Calculated properties

BEEF-vdW gives Ti₂MoC₂ (#187) a cell volume V (Z = 2) of 122.2 Å³. PBEsol gives HgV₂S₄ (#227) a cell volume V (56 atoms) of 1069 Å³. PBE gives Fe2CoPd (R3m) a cell volume V (hexagonal axes) of 153.6 Å³ and a number of formula units Z of 3. MACE-MPA-0 (machine-learned potential) gives Cs3AuGe4 (Pmmn) a cell volume V (16 atoms) of 605.8 Å³ and a volume per atom of 37.86 Å³. PET-OMat-S (machine-learned potential) gives L12 Au₃Ni (#221) a cell volume V (Z = 1) of 64.64 Å³. r²SCAN gives NaAg₂CuHf₂O₆ (#12) a cell volume V of 1026 Å³ and a number of formula units Z of 6. r²SCAN gives ThMgSn (#139) a cell volume V of 326.3 Å³ and a number of formula units Z of 4. EAM (force field) predicts that Ta₈Co₃NiAl₁₂ (#166) (remark: doubtful: it relaxed to a cell whose proportions differ from the given one's by over 8%) has a cell volume V (hexagonal axes, Z = 3) of 1150 Å³. r2SCAN+rVV10 predicts that Tl2Hg2PdBr8 (C2/m) has a cell volume V of 777.7 Å³ and a number of atoms in the cell of 26. PBEsol gives K₂AlF₅ (potassium pentafluoroaluminate) (#123) a cell volume V of 129.0 Å³, a number of formula units Z of 1 and a volume per atom of 16.13 Å³. PET-OMat-S (machine-learned potential) predicts that HfZrSi₈C₁₀ (#8) has a cell volume V (40 atoms) of 460.9 Å³ and a volume per atom of 11.52 Å³. PET-OMat-S (machine-learned potential) gives SiGe (#115) a cell volume V of 175.7 Å³ and a number of formula units Z of 4. r²SCAN predicts that Li₂RhAl (#216) has a cell volume V (Z = 4) of 211.3 Å³ and a volume per atom of 13.21 Å³. GFN1-xTB (tight binding) gives AlB₃P₃As (#6) a cell volume V (8 atoms) of 115.8 Å³ and a volume per atom of 14.48 Å³. MACE-MPA-0+D3(BJ) (machine-learned potential) gives Ag2S (P212121) a cell volume V of 215.5 Å³, a number of atoms in the cell of 12 and a volume per atom of 17.96 Å³. r2SCAN+U predicts that Zr₂SnO₆ (#12) has a cell volume V (Z = 2) of 207.9 Å³. rigid-ion Morse (force field) gives SrSnO₃ (strontium stannate) (#74) a cell volume V of 267.6 Å³ and a number of formula units Z of 4. r2SCANh predicts that InGaAl2P2Sb2 (P2) has a cell volume V of 205.6 Å³ and a number of formula units Z of 1. r2SCAN+rVV10 gives Zr3O4TeS (P4/nmm) a cell volume V of 266.2 Å³ and a number of formula units Z of 2. r²SCAN predicts that Sc₅MnGe₃ (#193) has a cell volume V (18 atoms) of 346.3 Å³ and a volume per atom of 19.24 Å³. r2SCAN+rVV10 gives Ba₂GeTe₂Se₂ (#11) a cell volume V of 474.6 Å³ and a number of atoms in the cell of 14. HSE06 predicts that YScSn (#129) has a cell volume V of 158.5 Å³ and a number of atoms in the cell of 6. LDA predicts that Cd₂Zn₂SeTe₃ (#115) has a cell volume V of 226.6 Å³ and a number of formula units Z of 1. r2SCAN+rVV10 predicts that CaCu₂Si₂ (#139) has a cell volume V of 159.1 Å³, a number of formula units Z of 2 and a volume per atom of 15.91 Å³.